Task: estimate the r2SCAN meta-GGA result for Ba1 Pd4 Sn12 (Im-3).
Answer: distance between the nearest palladium and tin atoms 2.69 Å and distance between the nearest barium and tin atoms 3.64 Å

Task: estimate the r²SCAN+U result for Li1 Mo2 Na3 O6 (P-1).
Answer: distance between the nearest molybdenum and oxygen atoms 1.99 Å, distance between the nearest lithium and oxygen atoms 2.18 Å and distance between the nearest sodium and oxygen atoms 2.28 Å

Task: estimate the r²SCAN+U result for SrMnF4 (I41/a).
Answer: distance between the nearest manganese and fluorine atoms 2.04 Å and distance between the nearest strontium and fluorine atoms 2.47 Å

Task: estimate the r²SCAN+rVV10 result for Au1 La1 Se2 (Pbcm).
Answer: distance between the nearest gold and selenium atoms 2.50 Å and distance between the nearest lanthanum and selenium atoms 3.03 Å

Task: estimate the r2SCAN meta-GGA result for Fe5 Ga1 Ge2 (I4/mmm).
Answer: shortest Fe–Fe distance 2.62 Å, distance between the nearest iron and germanium atoms 2.62 Å and distance between the nearest gallium and germanium atoms 2.62 Å

Q: What does r2SCAN meta-GGA give for As1 Li1 O1 U1 (P4/nmm)?
A: The distance between the nearest uranium and oxygen atoms is 2.33 Å and the distance between the nearest lithium and arsenic atoms is 2.57 Å.

Q: What does r2SCAN meta-GGA give for Ca1 Co1 H6 Rb1 (F-43m)?
A: The distance between the nearest cobalt and hydrogen atoms is 1.55 Å, the distance between the nearest calcium and hydrogen atoms is 2.68 Å and the distance between the nearest rubidium and hydrogen atoms is 2.68 Å.

Q: What does r²SCAN+rVV10 give for Ag1 Pu2 Se6 Tl3 (C2/m)?
A: The distance between the nearest plutonium and selenium atoms is 2.83 Å, the distance between the nearest silver and selenium atoms is 2.85 Å and the distance between the nearest thallium and selenium atoms is 3.24 Å.

Q: What does r²SCAN+rVV10 give for Ag1 Cl7 Sn3 (P21)?
A: The distance between the nearest silver and chlorine atoms is 2.50 Å and the distance between the nearest tin and chlorine atoms is 2.52 Å.

Q: What does r2SCAN meta-GGA give for Bi6 O12 Pu1 (R-3)?
A: The distance between the nearest plutonium and oxygen atoms is 2.05 Å and the distance between the nearest bismuth and oxygen atoms is 2.16 Å.

Task: estimate the r²SCAN+rVV10 result for C7H20Cl3CoN4O5 (Pc).
Answer: distance between the nearest hydrogen and oxygen atoms 0.97 Å, distance between the nearest nitrogen and hydrogen atoms 1.02 Å, distance between the nearest hydrogen and carbon atoms 1.09 Å, distance between the nearest oxygen and chlorine atoms 1.44 Å, distance between the nearest nitrogen and cobalt atoms 1.96 Å and distance between the nearest cobalt and chlorine atoms 2.26 Å

Task: estimate the r2SCAN meta-GGA result for Al2 Co7 Sc3 (R-3m).
Answer: shortest Co–Co distance 2.37 Å, distance between the nearest cobalt and aluminum atoms 2.43 Å, distance between the nearest scandium and cobalt atoms 2.80 Å and distance between the nearest scandium and aluminum atoms 2.88 Å